[G0W0 from HSE06] K2HgZnH4 (I-42m): minimum direct G0W0 band gap (HSE06 starting point) = 5.27 eV, difference between the lowest direct and fundamental band gaps (E_dir − Eg) from G₀W₀ on top of HSE06 = 0.14 eV